Computed values

We ran PET-OMat-S (machine-learned potential) on LaCe<sub>2</sub>Ir<sub>9</sub> in #160 and found that its cell volume (hexagonal axes) is 659.4 Å³ and its number of formula units Z is 3. When Ni<sub>2</sub>WO<sub>5</sub> in #99 is calculated with r2SCAN+U, the cell volume is 100.6 Å³ and the number of atoms in the cell is 8. When Th<sub>2</sub>Ge<sub>2</sub>Te in #139 is calculated with r2SCAN+rVV10, the volume of the unit cell is 571.6 Å³ and the number of atoms in the cell is 20. We ran PBEsol on CuAl in #221 and found that its conventional cell volume is 25.90 Å³, its number of formula units Z is 1 and its volume per atom is 12.95 Å³. When Ni<sub>2</sub>InSn<sub>3</sub> in #132 is calculated with HSE06, the unit-cell volume (Z = 2) is 236.3 Å³. When TiNi in P4/nmm is calculated with revPBE, the unit cell volume is 55.42 Å³ and the number of formula units Z is 2. When hcp rhenium in #194 is calculated with PBE0, the unit-cell volume (2 atoms) is 29.12 Å³. When PdTi2S4 in C2/m is calculated with r2SCAN+rVV10, the volume of the unit cell is 240.7 Å³ and the number of formula units Z is 2. We ran r2SCAN on WRu in P4/mmm and found that its cell volume V (Z = 1) is 29.46 Å³ and its volume per atom is 14.73 Å³. When Ca2Pd4InSb3 in P-4m2 is calculated with r2SCAN, the unit-cell volume is 222.2 Å³, the number of atoms in the cell is 10 and the volume per atom is 22.22 Å³. When Ca4Bi2O in I4/mmm is calculated with PBEsol, the unit-cell volume (Z = 2) is 361.2 Å³. We ran HSE06+D3 on C<sub>9</sub>H<sub>7</sub>P<sub>3</sub> in #2 and found that its cell volume V (Z = 2) is 532.5 Å³ and its volume per atom is 14.01 Å³.